DFT results

orthorhombic ordered Sn0.25Si0.75O2 in Cmmm, no. 65 | PBE+U | unit cell volume (24 atoms) 218.6 Å³
tetragonal IrMgSc2 in P4/mmm, no. 123 | r2SCAN meta-GGA | unit cell volume 79.60 Å³ | number of atoms in the cell 4 | volume per atom 19.90 Å³
hexagonal Ta6CN5 in P-6m2, no. 187 | HSE06 hybrid DFT | unit cell volume 129.4 Å³ | number of atoms in the cell 12 | volume per atom 10.78 Å³
trigonal PuFeCaO6 in P-31c, no. 163 | r2SCAN+U | unit cell volume 242.6 Å³ | number of atoms in the cell 18
cubic AlNiMoTi in F-43m, no. 216 | HSE06 hybrid DFT | unit cell volume 222.3 Å³ | number of formula units Z 4 | volume per atom 13.90 Å³
cubic Ag5Na3Se4 in P-43m, no. 215 | DFT-LDA | unit cell volume (12 atoms) 250.3 Å³
rhombohedral Zn9Au8Na2 in R-3m, no. 166 | r2SCAN meta-GGA | unit cell volume (hexagonal axes, Z = 3) 970.7 Å³
tetragonal Sn4InPd in P4/mmm, no. 123 | DFT-LDA | unit cell volume (6 atoms) 152.0 Å³
triclinic Ag2PS3 (silver hexathiohypodiphosphate) in P-1, no. 2 | r2SCAN+D4 | unit cell volume (12 atoms) 250.0 Å³
orthorhombic Mo3Ta2 in Fmmm, no. 69 | rev-vdW-DF2 | unit cell volume 331.0 Å³ | number of formula units Z 4 | volume per atom 16.55 Å³
triclinic Sn3Se7 in P1, no. 1 | r2SCAN+rVV10 | unit cell volume 2170 Å³ | number of atoms in the cell 80
orthorhombic Ga2Cu2YLi in Cmmm, no. 65 | r2SCAN meta-GGA | unit cell volume 190.2 Å³ | number of atoms in the cell 12 | volume per atom 15.85 Å³
zinc-blende CuCl in F-43m | r2SCAN meta-GGA | unit cell volume 153.8 Å³ | number of atoms in the cell 8 | volume per atom 19.22 Å³
orthorhombic Cu2BaSi in Pmmn, no. 59 | PET-OMat-S (machine-learned potential) | unit cell volume (Z = 2) 171.7 Å³
CaSnO3 in R-3 | SevenNet-0 (machine-learned potential) | unit cell volume (hexagonal axes, 30 atoms) 415.7 Å³
rhombohedral ordered Ge0.5Si0.5C in R3m, no. 160 | DFT (PBEsol) | unit cell volume (hexagonal axes) 133.3 Å³ | number of atoms in the cell 12
rhombohedral Sn2NiCu3Ag2 in R3m, no. 160 | DFT (PBE) | unit cell volume (hexagonal axes) 386.6 Å³ | number of formula units Z 3
triclinic Bi24AgTe23Se24 in P1, no. 1 | r2SCAN+rVV10 | unit cell volume (72 atoms) 2297 Å³ | volume per atom 31.90 Å³
monoclinic NbTe2 (niobium ditelluride) in C2/m, no. 12 | r2SCAN meta-GGA | unit cell volume 330.4 Å³ | number of formula units Z 4
rhombohedral Sb2Se2Te in R-3m, no. 166 | PBE+D3(BJ) | unit cell volume (hexagonal axes) 417.9 Å³ | number of atoms in the cell 15
tetragonal Fe2Ge3 in P-4c2, no. 116 | rVV10 | unit cell volume 283.8 Å³ | number of atoms in the cell 20 | volume per atom 14.19 Å³
monoclinic ZnK3F6 in P21/c, no. 14 | r2SCAN meta-GGA | unit cell volume 325.6 Å³ | number of atoms in the cell 20 | volume per atom 16.28 Å³
tetragonal Rh2Cr in I4/mmm, no. 139 | HSE12s | unit cell volume 76.17 Å³ | number of formula units Z 2
B2 thallium bromide | r2SCAN meta-GGA | unit cell volume 63.84 Å³ | number of atoms in the cell 2